ordered ZnGeP1.5Sb0.5 (C2), -2.4% uniaxial strain parallel to [010]
functional: DFT-HSE06
longest Sb–neighbour distance in the first coordination sphere: 2.592 Å
avg. transverse strain εT: 0.755 %